Simulation summary

compound	space group	theory	net magnetic moment μ [Bohr magnetons per atom]
ordered K<sub>0.5</sub>Na<sub>0.5</sub>F	I4<sub>1</sub>/amd	r²SCAN	0.0
Na<sub>2</sub>Ga<sub>3</sub>H<sub>11</sub>	Pm	r²SCAN	0.0